Calculated properties

Within PBEsol+D3, MgZn3Se2Te2 in P3m1 is found to have a hole effective mass mh* harmonically averaged over directions of 0.248 m0.
Within HSE, monoclinic Mg₄Ca₂Se₃S₃ in No. 13 (2 + 2 superlattice) is found to have a hole effective mass mh* harmonically averaged over directions of 0.481 m0.
LiH3NCl in P21 was studied in r²SCAN+D3(BJ), where its hole effective mass mh* harmonically averaged over directions equals 1.760 m0.
Ca3HfTiO7 in I4mm (at 4 GPa) was studied in LAK, where its hole effective mass mh* harmonically averaged over directions equals 1.355 m0.
Within rVV10, triclinic C₈H₂₆Al₂N₄ in No. 2 (at 1.5 GPa) (remark: doubtful) is found to have a hole effective mass mh* harmonically averaged over directions of 2.931 m0.
Within r²SCAN, trigonal BiMgNaI₆ in No. 149 (remark: doubtful) is found to have a hole effective mass mh* harmonically averaged over directions of 1.361 m0.
tetragonal HgLiPS₄ in No. 82 was studied in r²SCAN, where its hole effective mass mh* harmonically averaged over directions equals 1.002 m0.
monoclinic BiFeTe in No. 14 (on the lattice of FeSbTe) was studied in WC (remark: doubtful: the gap is so narrow that the bands may be inverted), where its hole effective mass mh* harmonically averaged over directions equals 0.528 m0.